Calculations on Mg6RhPd (space group No. 139) with DFT (r2SCAN) yield a nearest-neighbour bond length d(Mg–Pd) of 2.70 angstrom, a nearest-neighbour bond length d(Mg–Rh) of 2.70 angstrom and a smallest magnesium–magnesium separation d_min of 2.99 angstrom. Calculations on a sheet of VPtS2Se2 (space group C2/m) (2 layers) with rVV10 yield an energy of cleavage of 0.53 J/m².